Simulation summary

r2SCAN predicts that tetragonal intermetallic SrAg4Al4 in I4/m, #87 has a states at the Fermi level per eV per atom of its element (Sr 4d) of 0.33, a states at the Fermi level per eV per atom of its element (Ag 4d) of 0.024 and a states at the Fermi level per eV per atom of its element (Al 3p) of 0.18.

r2SCAN predicts that a neutral fluorine interstitial defect (F_i) in hexagonal AgNiO2 in P63/mmc, #194 (32-atom cell) has a net spin moment of the cell of 9 μB.

r²SCAN+rVV10 predicts that orthorhombic C10H10Cl5FeN2 in Ama2, #40 has a net magnetic moment of 0.00 μB/atom.

r²SCAN+rVV10 shifted to the HSE06 gap gives orthorhombic barium silver indium telluride Ba2AgInTe5 in Cmc21, #36 a theoretical onset above band gap of 0.32 eV, an onset of direct absorption at 10 per μm of 1.77 eV, a direct absorption at 589 nm of 17 per μm and an efficiency of an ideal solar cell 0.5 μm thick by direct absorption of 23.5 %.

r2SCAN gives cubic strontium tantalum oxide Sr6TaO8 in Fm-3m, #225 (at 300 K) a cubic forces at classical thermal displacements percent of harmonic of 21, a four phonon percent of heat carrying phonons scattering of 8 and a tunnelling percent of conductivity of 12.

r²SCAN+rVV10 gives β-CdIn2Se4 in I-4, #82 a shear modulus of 16.2 GPa, a Young's modulus of 41.8 GPa, a Poisson ratio of 0.29, a density of 5.46 g/cm³, a hydrostatic bulk modulus of 33.4 GPa and a universal anisotropy index of 1.4. Measurements on it find a density of 5.54 g/cm³ (β).

TPSSh predicts that trigonal GaAl5SbAs5 in P3m1, #156 has a volume of 24.0 Å³/atom.

r²SCAN+rVV10 gives hexagonal WMoTe2S2 in P-6m2, #187 (at 600 K) a lattice thermal conductivity of 18 W/(m K), an isotopically pure lattice thermal conductivity of 19 W/(m K), a lattice thermal conductivity in 100 nm grains of 10 W/(m K), a lattice thermal diffusivity of 9.5 mm²/s, an isochoric heat capacity of 1.87 MJ/(m³ K) and a heat capacity weighted anharmonic linewidth percent of frequency of 0.77.

HSE06 gives orthorhombic CuClF in Pmmn, #59 a sizes of the largest moments within atomic spheres (Cu) of 0.72 μB and a sizes of the largest moments within atomic spheres (Cl) of 0.16 μB.

HSE06 predicts that orthorhombic GeS2 in Fdd2, #43 has a net magnetic moment of 0.00 μB/atom.

r²SCAN+rVV10 gives trigonal lithium uranium bromide Li2UBr6 in P-31c, #163 a field gradient Vzz (Br) of 5.28 ×10²¹ V/m², a field gradient's asymmetry (Br) of 0.24, a quadrupole coupling size (Br) of 39.4 MHz and a highest NQR line (Br) of 19.9 MHz.

HSE06 gives monoclinic barium uranium oxide Ba2UO5 in C2/c, #15 a theoretical band gap of 4.09 eV.